Within r²SCAN+SOC, electrons in BaTaVO6 (P3) (remark: The electrons are so heavy that they may hop rather than move in bands, which the calculation assumes) is found to have a Seebeck coefficient (1e+18 cm⁻³ doping, 600 K) of -854 uV/K, a Seebeck coefficient (1e+19 cm⁻³ doping, 600 K) of -655 uV/K, a Seebeck coefficient (1e+20 cm⁻³ doping, 600 K) of -457 uV/K and a Seebeck coefficient (1e+21 cm⁻³ doping, 600 K) of -259 uV/K.